First-principles data

- 3R-CuInO2: PET-MAD-S 1.6 (machine-learned potential) conventional cell volume (hexagonal axes) 163.8 Å³, number of atoms in the cell 12, volume per atom 13.65 Å³
- ScTaIr2 (Cmmm): MACE-MPA-0 (machine-learned potential) conventional cell volume 131.0 Å³, number of atoms in the cell 8
- trigonal Te: r2SCAN+D4 unit cell volume 104.6 Å³, number of atoms in the cell 3, volume per atom 34.85 Å³
- CrPbSTe (R3m): DFT (PBE) (remark: not the ground state) unit cell volume (hexagonal axes, Z = 3) 295.7 Å³
- LiAlSi2N4 (Pc): r2SCAN+rVV10 conventional cell volume 154.4 Å³, number of formula units Z 2
- SrCu2O3 (Cmmm): DFT (PBEsol) unit cell volume (12 atoms) 157.3 Å³
- Mo2SSe2Te (P3m1): DFT (LDA) volume of the unit cell (6 atoms) 118.5 Å³
- RhCuZn2 (Fm-3m): DFT (r2SCAN) volume of the unit cell 206.6 Å³, number of formula units Z 4, volume per atom 12.91 Å³